Calculated properties

1. BaSrTi<sub>2</sub>O<sub>6</sub>(100) [perovskite (110)]/La<sub>2</sub>Si<sub>2</sub>O<sub>7</sub>(011) junction: r²SCAN+rVV10 work of separation per unit area 0.981 J/m2, shortest interatomic distance across the interface 2.37 Å, interface dipole 1.88 eV
2. VH<sub>2</sub>(111)/SnWO<sub>4</sub>(100) junction: r²SCAN+rVV10 (remark: this method failed a lab check: work of separation) work of separation per unit area 0.63 J/m2